First-principles data

HfPtSe2Te2 (space group Pm) | PBE+D3(BJ) | unit cell volume (Z = 1): 146.4 Å³
Ge2MnNdRh (space group No. 119) | r²SCAN | unit cell volume: 182.9 Å³ | number of atoms in the cell: 10